Simulation summary

Compound, Space group, Functional, Result
BaLaAu2, #31, r²SCAN, nearest neighbours (La–Au) 3.11 Å; nearest neighbours (Ba–Au) 3.35 Å
(H5O2)(BF4), #14, r2SCAN+rVV10, nearest neighbours (H–O) 0.97 Å; nearest neighbours (B–F) 1.39 Å
Mn2Pd2Pt, #71, r²SCAN, nearest neighbours (Mn–Pd) 2.68 Å; nearest neighbours (Mn–Pt) 2.73 Å
Ag2F5, C2/m, r²SCAN, nearest neighbours (Ag–F) 1.91 Å
Sr8Pd5Pt, #82, r²SCAN, nearest neighbours (Sr–Pt) 3.05 Å; nearest neighbours (Sr–Pd) 3.06 Å
ZrNb(PO4)3, #161, r²SCAN, nearest neighbours (P–O) 1.51 Å; nearest neighbours (Nb–O) 1.95 Å; nearest neighbours (Zr–O) 2.05 Å
Co12Zn2P7, #174, r²SCAN, nearest neighbours (Co–P) 2.11 Å; nearest neighbours (Co–Zn) 2.72 Å
Dy2CuB8O16, #14, r²SCAN, nearest neighbours (B–O) 1.34 Å; nearest neighbours (Cu–O) 1.95 Å; nearest neighbours (Dy–O) 2.28 Å
CsNaTiF6, #57, r²SCAN, nearest neighbours (Ti–F) 1.86 Å; nearest neighbours (Na–F) 2.22 Å; nearest neighbours (Cs–F) 3.01 Å
Cr2PdPt6, #12, r²SCAN, nearest neighbours (Pt–Pt) 2.66 Å; nearest neighbours (Cr–Pt) 2.71 Å; nearest neighbours (Pd–Pt) 2.74 Å
Cs2UBr6Cl, #148, r2SCAN+U, nearest neighbours (U–Br) 2.70 Å; nearest neighbours (Cs–Cl) 3.23 Å
Li2FeGeO4, #31, r2SCAN+U, nearest neighbours (Ge–O) 1.76 Å; nearest neighbours (Li–O) 1.95 Å; nearest neighbours (Fe–O) 1.99 Å
Ba4IrAg, C2/c, r²SCAN, nearest neighbours (Ba–Ir) 2.90 Å; nearest neighbours (Ba–Ag) 3.39 Å
CdCr4Se8, #216, r²SCAN, nearest neighbours (Cr–Se) 2.50 Å; nearest neighbours (Cd–Se) 2.55 Å
KNpCl6, #163, r2SCAN+rVV10, nearest neighbours (Np–Cl) 2.52 Å; nearest neighbours (K–Cl) 3.13 Å
BaSb2S4, #9, r2SCAN+rVV10, nearest neighbours (Sb–S) 2.43 Å; nearest neighbours (Ba–S) 3.14 Å
La3Au4Ga2, #12, r²SCAN, nearest neighbours (Au–Ga) 2.61 Å; nearest neighbours (La–Au) 3.20 Å
C2H5N5, #14, r2SCAN+rVV10, nearest neighbours (H–N) 1.02 Å; nearest neighbours (C–H) 1.08 Å; nearest neighbours (C–N) 1.30 Å
LaYInAl, #99, r²SCAN, nearest neighbours (Y–Al) 3.15 Å; nearest neighbours (Y–In) 3.21 Å; nearest neighbours (La–Al) 3.33 Å
Ca2Pt6GaB, #166, r²SCAN, nearest neighbours (Pt–B) 2.09 Å; nearest neighbours (Pt–Ga) 2.53 Å; nearest neighbours (Ca–Pt) 3.04 Å
RbAgTeCl6, #149, r2SCAN+rVV10, nearest neighbours (Te–Cl) 2.56 Å; nearest neighbours (Ag–Cl) 2.74 Å; nearest neighbours (Rb–Cl) 3.23 Å
K4Y3USe8, #166, r2SCAN+rVV10, nearest neighbours (Y–Se) 2.89 Å; nearest neighbours (U–Se) 2.94 Å; nearest neighbours (K–Se) 3.24 Å
ordered Zr2Ge0.5Si0.5, #124, r²SCAN, nearest neighbours (Ge–Ge) 2.67 Å; nearest neighbours (Si–Si) 2.67 Å; nearest neighbours (Zr–Si) 2.82 Å
Sr6Sc2Al4O15, #5, r²SCAN, nearest neighbours (Al–O) 1.73 Å; nearest neighbours (Sc–O) 2.07 Å; nearest neighbours (Sr–O) 2.35 Å